Computed values

Calculations on CaY₂O₄ (Cmcm, No. 63) with DFT-r2SCAN yield a cell volume V of 395.5 Å³ and a number of atoms in the cell of 28.